Simulation summary

[r2SCAN] Sc3Mn2Ga9 (No. 71), neutral Sc vacancy, site 4i at 0 0 0.3, Sc-rich: formation energy of the unrelaxed defect = 2.41 eV, change in net magnetic moment = 0.6 Bohr magnetons
[r2SCAN with HSE06 band edges] tetragonal HfO2, Li interstitial, in the growth that favours it most (remark: further charges may be stable): energy of defect formation with the Fermi level at the gap centre = 0.07 eV
[HSE06] Sc2V3O8 (No. 2): calculated Eg^dir = 2.02 eV
[Boltzmann equation in r2SCAN] CsVO3 (No. 57), temperature: 300: orientationally averaged κ_lat at 300 K from r2SCAN = 0.91 W/(m·K), minimum over directions of the lattice thermal conductivity κl at 300 K from r2SCAN Boltzmann transport = 0.44 W/(m·K), ratio of κL in the most conductive direction to that in the least conductive at 300 K (Boltzmann transport, r²SCAN) = 3.80, r2SCAN BTE mode-averaged phonon linewidth normalized by frequency at 300 K = 7.78 %, proportion of κL due to wave-like phonon tunnelling at 300 K (Boltzmann equation, r2SCAN) = 21.99 %
[r2SCAN+U] elpasolite Rb2NaCrF6: upper limit of the phonon spectrum = 580 cm^-1, maximum ωLO(Γ) = 578 cm^-1, average phonon frequency = 238 cm^-1, Debye temperature θD from the average phonon frequency = 458 K, largest phonon band gap = 110 cm^-1, vibrational zero-point energy = 44.4 meV/atom
[r2SCAN] La2Ni3ZnP4 (P-4m2): formation energy = -0.99 eV atom⁻¹
[r2SCAN with HSE06 band edges] crystalline Hf3TaN4 gate electrode on a-ZrO2, with 2 interfacial O atoms per nm² (remark: a learned potential made the glass; doubtful): Schottky barrier to the valence band = 4.149 eV
[r2SCAN+rVV10 with HSE06 band edges] P63/mmc Lu(10-10) on I-42d SiO2(110) (remark: this method failed a lab check: a barrier's change between two metals on one substrate): Schottky barrier to the conduction band = 2.29 eV, Schottky barrier to the valence band = 5.54 eV
[r2SCAN] La2PtAu3Zn4 (No. 115): plasma energy = 4.13 eV, square root of the mean-square Fermi velocity = 4.78 ×10⁵ m/s, interconnect figure of merit ρλ = 15.0 ×10⁻¹⁶ Ω m², ωp,min = 3.12 eV, Drude plasma energy (maximum over directions) = 4.55 eV, figure of merit ρλ along the optimal transport axis = 12.0 ×10⁻¹⁶ Ω m²
[HSE06] PrTeCl (No. 129): intrinsic Seebeck coefficient at 600 K = -39 μV K⁻¹, intrinsic Seebeck coefficient at 900 K = -70 μV K⁻¹
[r2SCAN+rVV10 with HSE06 band edges] film of cubic HfPdSn(110) on orthorhombic GeS(100): band offset VBM(film) − VBM(substrate) = 0.54 eV, band offset CBM(film) − CBM(substrate) = -0.57 eV
[HSE06] Na3As (No. 194), S dopant on an As site (remark: further charges may be stable): (+/0) charge transition level above the VBM = 0.74 eV, (+/0) charge transition level below the CBM = 0.00 eV